AM05 gives Na2Au [#140] a conventional cell volume (Z = 4) of 299.7 Å³ and a volume per atom of 24.97 Å³.
r²SCAN+rVV10 predicts that Rb2Np2PuSe6 [#12] has a unit cell volume of 742.9 Å³ and a number of atoms in the cell of 22.
r²SCAN gives Cs2KLaI6 [#225] a unit cell volume (Z = 4) of 2176 Å³.
HSE06+D3 predicts that strontium dithionate [#146] has a conventional cell volume (hexagonal axes) of 512.9 Å³ and a number of formula units Z of 3.